DFT results

[EAM (force field)] Al3Cu5 (P3m1, no. 156): Hill shear modulus = 20.16 GPa, E_VRH = 55.78 GPa, C11 = 106.0 GPa, C12 = 75.93 GPa, C13 = 56.65 GPa, C33 = 130.1 GPa
[PET-MAD-S 1.6 (machine-learned potential)] Zn3Hg2S5 (R3m, no. 160): Hill shear modulus = 22.54 GPa, E_VRH = 60.67 GPa, C11 = 92.77 GPa, C12 = 49.73 GPa, C13 = 45.30 GPa, C33 = 128.3 GPa
[PET-OMat-S (machine-learned potential)] NbTaHfN3 (P3m1, no. 156): Hill shear modulus = 83.36 GPa, E_VRH = 228.1 GPa, C11 = 404.4 GPa, C12 = 200.3 GPa, C13 = 267.2 GPa, C33 = 324.7 GPa
[MEAM (force field)] Pd2Co5 (C2/m, no. 12): Hill shear modulus = 97.87 GPa, E_VRH = 256.9 GPa, Poisson's ratio ν_H in the Hill approximation = 0.312, polycrystalline longitudinal elastic wave velocity v_l = 6.029 km s⁻¹, speed of sound (shear waves, polycrystal) = 3.150 km s⁻¹, Debye temperature from elastic constants = 455.7 K
[PET-OMAD-S (machine-learned potential)] WNb5C3N3 (P3m1, no. 156): Hill shear modulus = 168.2 GPa, E_VRH = 423.8 GPa, C11 = 501.7 GPa, C12 = 169.6 GPa, C13 = 164.9 GPa, C33 = 663.9 GPa
[PET-MAD-S 1.6 (machine-learned potential)] AlWS4 (C2/m, no. 12): Hill shear modulus = 43.64 GPa, E_VRH = 104.5 GPa, Poisson's ratio ν_H in the Hill approximation = 0.198, polycrystalline longitudinal elastic wave velocity v_l = 4.826 km s⁻¹, speed of sound (shear waves, polycrystal) = 2.962 km s⁻¹, Debye temperature from elastic constants = 365.6 K
[PET-OMat-S (machine-learned potential)] AlFe3Mo2 (P4/mmm, no. 123): Hill shear modulus = 72.56 GPa, E_VRH = 191.3 GPa, C11 = 212.5 GPa, C12 = 151.9 GPa, C13 = 151.7 GPa, C33 = 251.5 GPa
[optB88-vdW] Ba2PbSrO4 (Cmmm): Hill shear modulus = 46.11 GPa, E_VRH = 117.0 GPa, max. Γ phonon freq. (computed cell) = 425.6 cm-1, Poisson's ratio ν_H in the Hill approximation = 0.269, polycrystalline longitudinal elastic wave velocity v_l = 4.665 km s⁻¹, speed of sound (shear waves, polycrystal) = 2.622 km s⁻¹
[rVV10] Ga3InTe2Se2 (R3m, no. 160): Hill shear modulus = 15.62 GPa, E_VRH = 39.52 GPa, C11 = 66.57 GPa, C12 = 19.67 GPa, C13 = 13.98 GPa, C33 = 36.31 GPa
[PET-OMat-S (machine-learned potential)] Ga3In2As3Sb2 (R3m, no. 160): Hill shear modulus = 24.69 GPa, E_VRH = 62.80 GPa, C11 = 79.26 GPa, C12 = 28.65 GPa, C13 = 25.82 GPa, C33 = 94.21 GPa
[SG4] CsRbHg4As2 (Pmm2): Hill shear modulus = 5.42 GPa, E_VRH = 14.88 GPa, Poisson's ratio ν_H in the Hill approximation = 0.371, polycrystalline longitudinal elastic wave velocity v_l = 1.871 km s⁻¹, speed of sound (shear waves, polycrystal) = 0.846 km s⁻¹, Debye temperature from elastic constants = 89.40 K
[SevenNet-0 (machine-learned potential)] Cs2FCl (R-3m, no. 166): Hill shear modulus = 6.89 GPa, E_VRH = 18.18 GPa, C11 = 25.73 GPa, C12 = 14.20 GPa, C13 = 11.80 GPa, C33 = 24.30 GPa